Simulation summary

Q: What does r²SCAN+rVV10 with HSE06 band edges give for F-43m AlSb(100) on P-4m2 InGaAs2(100) [zincblende (110)]?
A: The valence offset (film less substrate) is 0.22 eV and the conduction offset (film less substrate) is 1.21 eV.

Task: estimate the r2SCAN meta-GGA result for Hf2ZrAu6 (C2/m, No. 12).
Answer: nearest neighbours (Au–Au) 2.87 Å, nearest neighbours (Hf–Au) 2.87 Å and nearest neighbours (Zr–Au) 2.87 Å